First-principles data

* C14H8CuF4N4O4 (P-1): HSE06 hybrid DFT high-frequency dielectric constant ε_∞ 2.62, real part of the refractive index 1.62, refractive index anisotropy (Δn) 0.272, R (below E_g) 0.056, electronic dipole polarizability 30.2 Å³ per formula unit
* SrCa2SnTe4 (P2/m): r2SCAN and r2SCAN+rVV10 high-frequency dielectric constant ε_∞ 7.86, ε_ion 17.1, real part of the refractive index 2.80, refractive index anisotropy (Δn) 0.124, R (below E_g) 0.225, electronic dipole polarizability 44.4 Å³ per formula unit
* SrAu2O4 (I41/a): r2SCAN meta-GGA high-frequency dielectric constant ε_∞ 5.84, min ω_opt(Γ) 104 cm-1, wavenumber of the highest vibrational mode at the Brillouin zone center with TO–LO splitting 674 cm-1
* ZnGa2Te2Se2 (P1): HSE06 hybrid DFT high-frequency dielectric constant ε_∞ 7.59, real part of the refractive index 2.76, refractive index anisotropy (Δn) 0.099, R (below E_g) 0.219, electronic dipole polarizability 30.9 Å³ per formula unit
* ZrNF (P21/c): r2SCAN meta-GGA high-frequency dielectric constant ε_∞ 5.58, ε_ion 15.4, real part of the refractive index 2.36, refractive index anisotropy (Δn) 0.673, R (below E_g) 0.164, electronic dipole polarizability 5.48 Å³ per formula unit
* SrPd2S4 (P21/m): HSE06 hybrid DFT high-frequency dielectric constant ε_∞ 7.84, real part of the refractive index 2.80, refractive index anisotropy (Δn) 0.275, R (below E_g) 0.224, electronic dipole polarizability 24.7 Å³ per formula unit
* LaBiO2Se (P21/m): r2SCAN meta-GGA high-frequency dielectric constant ε_∞ 6.51, ε_ion 22.3, real part of the refractive index 2.55, refractive index anisotropy (Δn) 0.073, R (below E_g) 0.191, electronic dipole polarizability 16.4 Å³ per formula unit
* MgTi11O20 (Cm): HSE06 hybrid DFT high-frequency dielectric constant ε_∞ 5.12, real part of the refractive index 2.26, refractive index anisotropy (Δn) 0.064, R (below E_g) 0.150, electronic dipole polarizability 52.0 Å³ per formula unit